MACE-MPA-0+D3(BJ) (machine-learned potential) gives krypton (Fm-3m, cubic) a unit-cell volume of 195.9 Å³ and a number of atoms in the cell of 4.
LDA predicts that orthorhombic chromium monoboride has a unit cell volume of 63.43 Å³ and a number of formula units Z of 4.
r²SCAN+D3 predicts that fangite (Tl3AsS4) (remark: D3 may have made this false) has a unit cell volume (Z = 4) of 926.1 Å³.
r²SCAN gives ordered Fe3Ga0.5In0.5 (P4/mmm, tetragonal) a conventional cell volume of 103.7 Å³ and a number of atoms in the cell of 8.